Task: estimate the DFT-r2SCAN result for Cs<sub>2</sub>AlHF<sub>4</sub> (P4/mmm, tetragonal).
Answer: m*<sub>DOS</sub> (electrons) 0.93 mₑ, conduction band effective density of states N<sub>c</sub> at 300 K 2.3e+19 per cm³, energy distance from the lowest conduction band to the next 1.66 eV, hole effective mass m<sub>p</sub>* 6.0 mₑ, hole density-of-states effective mass 12 mₑ and VB effective density of states at 300 K 1e+21 per cm³

Q: What does r2SCAN+rVV10 give for KInGe4Se6S4 (C2221)?
A: The E<sub>f</sub> is -0.53 eV atom⁻¹.

Task: estimate the r2SCAN+rVV10 result for R32 Ni3Se2(10-11) on Im-3m W(100).
Answer: ideal work of separation 3.46 J/m^2, shortest nearest-neighbor distance across the interface 2.35 Å and contact potential difference 0.225 eV

Q: What does DFT-r2SCAN give for La3Pd2Al4 (C2/m)?
A: The colour parameter L* is 79, the a* coordinate in CIELAB color space is 1, the b* value is 1 and the chroma C* is 1.

When unstrained BaTiO3 (tetragonal, P4mm) is measured, the smallest direct gap is 3.13 eV (single crystal, 298 K, from k^2 extrapolation, optical absorption edge).
Q: What does HISS+SOC give for BaTiO3 (Amm2) (+5.4% shear strain between [001] and [010])?
A: The computed direct gap E<sub>g</sub>,dir is 4.777 eV.

Task: estimate the DFT-HSE06 result for Ta<sub>6</sub>CuC<sub>3</sub>S<sub>6</sub> (C2/m, monoclinic) (remark: doubtful: it includes the strain energy of another functional's geometry).
Answer: E<sub>f</sub> -0.98 eV atom⁻¹

Q: What does r2SCAN+rVV10 give for La<sub>4</sub>RhPtTe<sub>2</sub> (P2/m, monoclinic)?
A: The elastic constant C<sub>46</sub> is 5.9 GPa.

Q: What does DFT-r2SCAN give for SiO2 (Fd-3m)?
A: The epitaxial strain on 4H-SiC(0001) at the optimal symmetry-conserving lattice match is 1.9 %, the minimum matching area on 4H-SiC(0001) within 2% lattice mismatch is 25 Å², the misfit strain for the best simple symmetry-preserving match to 4H-SiC(0001) is 1.9 % and the epitaxial strain on 4H-SiC(0001) at the optimal simple lattice match is 1.9 %.

Q: What does r2SCAN with HSE06 band edges give for a V<sub>Mg</sub> center in CaMgB<sub>14</sub> (Imma, orthorhombic)?
A: The spectral width of the emission at T = 300 K (e⁻ capture, initial q = 0) is 0.41 eV.

Task: estimate the DFT-r2SCAN result for FeCo7 (Fm-3m).
Answer: density 8.87 g/cm^3, E<sub>compound</sub> − E<sub>competing</sub> phases 43 meV/atom, crystal binding energy relative to isolated atoms 4.73 eV atom⁻¹ and density of states at the Fermi level 0.60 per eV per atom

Q: What does r2SCAN+rVV10 give for CaP (P-62m, hexagonal)?
A: The bulk modulus B<sub>0</sub> is 58 GPa.

Q: What does DFT-r2SCAN give for Ta<sub>2</sub>NbRh<sub>3</sub> (P4/mmm, tetragonal)?
A: The ε″ (interband, 0.5 eV) is 46, the ε″ (interband, 0.75 eV) is 27, the ε″ (interband, 1 eV) is 19, the ε″ (interband, 1.25 eV) is 18, the ε″ (interband, 1.5 eV) is 17 and the ε″ (interband, 2 eV) is 32.

Task: estimate the r2SCAN+rVV10 result for C<sub>30</sub>H<sub>30</sub>ClNO<sub>6</sub>S (P1, triclinic).
Answer: CBM effective mass 15.00 mₑ

Task: estimate the r2SCAN with HSE06 band edges result for Li on Zn's site in Ba2ZnGe2O7 (P-421m) (in the growth that favours it most).
Answer: energy of formation for net charge +1 with the electron chemical potential at the VBM 1.68 eV, energy of formation for net charge 0 with the electron chemical potential at the VBM 1.94 eV and energy of formation for net charge -1 with the electron chemical potential at the VBM 3.08 eV

Task: estimate the DFT-HSE06 result for Tl<sub>2</sub>NbI<sub>4</sub>Br<sub>2</sub> (C2/m, monoclinic).
Answer: computed E<sub>g</sub> 1.28 eV

Q: What does r2SCAN+U give for the (210) facet of CoSb<sub>2</sub>O<sub>4</sub> (P4<sub>2</sub>/m, tetragonal) (outermost layer SbO<sub>2</sub>, subsurface SbO<sub>2</sub>, SbO (out of SbO<sub>2</sub>), O, Co<sub>2</sub>Sb<sub>2</sub>, O, O, 2 O (out of SbO<sub>2</sub>), 2 O (out of SbO<sub>2</sub>), Sb (out of SbO<sub>2</sub>) and 2 Co, from the bulk band edges)?
A: The surface ionization energy is 6.49 eV.

Q: What does r2SCAN shifted to the HSE06 gap with spin–orbit coupling give for Tl2HgSnTe4 (I-42m)?
A: The zero-frequency electronic refractive index is 3.80, the electronic dielectric constant is 14.5, the refractive index n (λ = 589 nm) is 4.15, the Δn(λ → ∞) is 0.265, the double refraction for 589 nm light is 0.829 and the direct absorption onset at α = 1 μm⁻¹ is 0.88 eV.

Task: estimate the DFT-r2SCAN result for the (010) facet of Ti<sub>2</sub>Cu<sub>3</sub>Al (Cmmm, orthorhombic) (12.7 Å film).
Answer: surface energy per unit area 2.01 J/m^2

Q: What does DFT-r2SCAN give for Ca<sub>3</sub>YZr<sub>2</sub>N<sub>6</sub> (C2/m, monoclinic)?
A: The colour parameter L* is 60, the a* coordinate in CIELAB color space is -3, the b* value is 9 and the chroma C* is 10.

Task: estimate the DFT-HSE06 result for the (001) facet of BaSrCuO<sub>3</sub> (C2/m, monoclinic) (outermost layer Ba, subsurface O, from the bulk band edges) (remark: The ionisation energy lies outside the usual range, so it may be wrong).
Answer: CBM depth below vacuum -0.22 eV

Task: estimate the r2SCAN+rVV10 with HSE06 band edges result for Eu on Ba's site in Ba2SeS (R-3m) (in the growth that favours it most).
Answer: defect formation enthalpy with the Fermi energy at midgap 0.20 eV

Q: What does r2SCAN+rVV10 give for orthorhombic Ga<sub>2</sub>Se<sub>3</sub> (Imm2, orthorhombic) (at 300 K)?
A: The 50% thermal conductivity accumulation frequency at 100 nm grain size is 59 cm-1 and the 90% thermal conductivity accumulation frequency at 100 nm grain size is 103 cm-1.

Q: What does DFT-r2SCAN give for wurtzite-derived Zn<sub>3</sub>MoN<sub>4</sub>?
A: The Fröhlich α<sub>h</sub> is 1.27, the hole Fröhlich polaron binding energy E<sub>pol</sub> is 89.9 meV, the Fröhlich polaron mass for holes is 1.971 mₑ, the mean longitudinal optical phonon energy ħω_LO is 70 meV, the high-frequency dielectric constant ε<sub>∞</sub> used in the polaron model is 7.05 and the static dielectric constant ε<sub>0</sub> in the Fröhlich polaron model is 14.0.

Q: What does r2SCAN+rVV10 give for Bi<sub>2</sub>Se<sub>2</sub>S (R3m, rhombohedral) (at 300 K)?
A: The median heat-carrier speed in the most thermally conductive direction is 1.2 km s⁻¹ and the τ<sub>median</sub> of heat carriers along the axis of largest κ is 17 ps.

Q: What does DFT-HSE06 give for K3AgU3S8 (R-3m)?
A: The computed E<sub>g</sub>^dir is 2.18 eV.

Q: What does DFT-r2SCAN give for CaAuSi (C2/m, monoclinic)?
A: The shortest Si–Si bond length is 2.39 Å, the closest Au–Si contact distance is 2.53 Å and the closest Ca–Au contact distance is 3.06 Å.

Task: estimate the r2SCAN+rVV10 result for USbS4 (P2/m).
Answer: largest on-site spin moment (sphere-integrated) 1.22 μ_B

Q: What does DFT-r2SCAN give for CrFeRuGe (F-43m, cubic)?
A: The bulk modulus B<sub>0</sub> is 210 GPa.

Q: What does r2SCAN+rVV10 with HSE06 band edges give for a bilayer with ZrS<sub>2</sub> on top of MoSeTe (remark: unreliable, as it has next to no gap; this method failed a lab check: barrier for holes)?
A: The valence-band offset (MoSeTe minus ZrS<sub>2</sub>) is 1.61 eV.

Task: estimate the DFT-r2SCAN result for Ti<sub>3</sub>Co<sub>4</sub>Ga (R-3m, rhombohedral).
Answer: density 7.28 g/cm^3, E<sub>compound</sub> − E<sub>competing</sub> phases -5 meV/atom, crystal binding energy relative to isolated atoms 4.94 eV atom⁻¹ and density of states at the Fermi level 0.28 per eV per atom

Q: What does r2SCAN+rVV10 give for C<sub>16</sub>H<sub>28</sub>N<sub>10</sub>O<sub>10</sub>Zn (P-1, triclinic)?
A: The Zn 3d PDOS per atom integrated over occupied states is 10, the normalized first moment of the occupied Zn 3d projected density of states about the VBM is -3.92 eV, the C 2p PDOS per atom integrated over occupied states is 2.6, the normalized first moment of the occupied C 2p projected density of states about the VBM is -5.40 eV, the O 2p PDOS per atom integrated over occupied states is 4.9 and the normalized first moment of the occupied O 2p projected density of states about the VBM is -3.83 eV.

Task: estimate the r2SCAN with spin–orbit coupling result for holes in Ba2TeSe2 (I4/mmm).
Answer: maximum S²σ/τ at 300 K 23 ×10¹⁰ W/(m K² s), maximum S²σ/τ at 600 K 44 ×10¹⁰ W/(m K² s) and maximum S²σ/τ at 900 K 55 ×10¹⁰ W/(m K² s)